| Formula | Space group | Method | Remark | Result |
|---|---|---|---|---|
| tetragonal Cu3Zn | P4/mmm, #123 | DFT (PBEsol) | - | volume of the conventional unit cell (Z = 1) 47.22 Å³ |
| monoclinic Sn2Sb2O7 | C2/m, #12 | DFT (r2SCAN) | - | volume of the conventional unit cell (Z = 2) 298.6 Å³ |
| cubic Ca2AgGa | Fm-3m, #225 | DFT (r2SCAN) | - | volume of the conventional unit cell (Z = 4) 394.6 Å³ |
| 2H-copper scandium oxide | - | DFT (PBEsol) | - | volume of the conventional unit cell 100.9 Å³; number of atoms in the cell 8 |
| monoclinic Ba3SeO6 | C2/m, #12 | HSEsol | - | volume of the conventional unit cell (Z = 2) 304.8 Å³; volume per atom 15.24 Å³ |
| BeAg2SnTe4 | Fmm2 | MACE-MPA-0 (machine-learned potential) | - | volume of the conventional unit cell 992.2 Å³; number of formula units Z 4; volume per atom 31.01 Å³ |
| trigonal MgRh2Sn2 | P-3m1, #164 | DFT (r2SCAN) | - | volume of the conventional unit cell 92.85 Å³; number of atoms in the cell 5 |
| tetragonal CdZn2SeTe2 | I-4m2, #119 | DFT (r2SCAN) | - | volume of the conventional unit cell 342.8 Å³; number of formula units Z 2 |
| hexagonal HfZr3 | P63/mmc, #194 | DFT (r2SCAN) | - | volume of the conventional unit cell 185.8 Å³; number of formula units Z 2 |
| tetragonal Cu4Si | I4/m, #87 | DFT (r2SCAN) | - | volume of the conventional unit cell 115.8 Å³; number of atoms in the cell 10 |
| trigonal LiBiMnCl6 | P-31c, #163 | r²SCAN+U+rVV10 | - | volume of the conventional unit cell 432.2 Å³; number of atoms in the cell 18 |
| cubic BaPtS | P213, #198 | DFT (r2SCAN) | - | volume of the conventional unit cell (Z = 4) 286.7 Å³; volume per atom 23.89 Å³ |
| Ca2Al3Ga5 | P2 | PET-OMAD-S (machine-learned potential) | - | volume of the conventional unit cell 199.8 Å³; number of atoms in the cell 10; volume per atom 19.98 Å³ |
| Ti2VAu | Fm-3m | DFT (r2SCAN) | - | volume of the conventional unit cell (16 atoms) 258.6 Å³ |
| tetragonal Ca2Mg3Y | P4/mmm, #123 | PET-OMat-S (machine-learned potential) | - | volume of the conventional unit cell (Z = 1) 178.7 Å³ |
| monoclinic SrFeSbO5 | C2/c, #15 | r²SCAN+U | - | volume of the conventional unit cell 439.4 Å³; number of formula units Z 4 |
| orthorhombic Sr5Ga6O14 | Cmc21, #36 | hybrid DFT (HSE06) | - | volume of the conventional unit cell (Z = 4) 1487 Å³ |
| Y2ZrS5 | Pnma | r²SCAN+rVV10 | - | volume of the conventional unit cell (32 atoms) 646.1 Å³; volume per atom 20.19 Å³ |
| monoclinic CaTi2VN4 | P2/c, #13 | DFT (r2SCAN) | - | volume of the conventional unit cell 165.3 Å³; number of formula units Z 2 |
| rhombohedral LaPd2Al | R-3m, #166 | optB86b-vdW | - | volume of the conventional unit cell (hexagonal axes) 247.0 Å³; number of atoms in the cell 12 |
| monoclinic Na2TiO3 | P21/c, #14 | r²SCAN+rVV10 | - | volume of the conventional unit cell (24 atoms) 314.4 Å³; volume per atom 13.10 Å³ |
| monoclinic SnCo2SeS2 | C2/m, #12 | DFT (PBEsol) | - | volume of the conventional unit cell 390.2 Å³; number of atoms in the cell 24 |
| orthorhombic Y2CuAgSn | Amm2, #38 | vdW-DF3-opt2 | - | volume of the conventional unit cell (Z = 2) 220.3 Å³; volume per atom 22.03 Å³ |
| VIrNiSi3 | R3m | DFT (r2SCAN) | - | volume of the conventional unit cell (hexagonal axes) 257.3 Å³; number of formula units Z 3; volume per atom 14.30 Å³ |
| Li9Si2B2 | P-3m1 | DFT (PBE) | - | volume of the conventional unit cell 174.5 Å³; number of atoms in the cell 13 |
| BaSrAuAs | F-43m | MACE-MPA-0 (machine-learned potential) | - | volume of the conventional unit cell 490.5 Å³; number of formula units Z 4 |
| orthorhombic potassium monoferrite | Pna21, #33 | DFT (r2SCAN) | - | volume of the conventional unit cell 254.9 Å³; number of formula units Z 4 |
| tetragonal InSn | P4/mmm, #123 | SevenNet-0 (machine-learned potential) | - | volume of the conventional unit cell 55.41 Å³; number of atoms in the cell 2 |
| orthorhombic KLaSn2O6 | Imm2, #44 | hybrid DFT (HSE06) | - | volume of the conventional unit cell (Z = 2) 265.0 Å³ |
| trigonal BaCd2N2 | P-3m1, #164 | r²SCAN+rVV10 | - | volume of the conventional unit cell (Z = 1) 88.18 Å³; volume per atom 17.64 Å³ |
| FePb2TaO6 | Fm-3m | DFT (PBE) | not the ground state | volume of the conventional unit cell (Z = 4) 526.9 Å³ |
| MgCd2O3 | P-3m1 | DFT (PBEsol) | - | volume of the conventional unit cell 70.89 Å³; number of formula units Z 1; volume per atom 11.82 Å³ |